First-principles data

orthorhombic Ga5Ca3 (Cmcm) was studied in HSE06 + spin-orbit coupling, where its intrinsic c-axis thermopower at 600 K equals 26 μV K⁻¹ and its intrinsic c-axis thermopower at 900 K equals 36 μV K⁻¹.
Within r2SCAN, tetragonal CuLa2 (I4/mmm) is found to have a bulk modulus K of 40 GPa.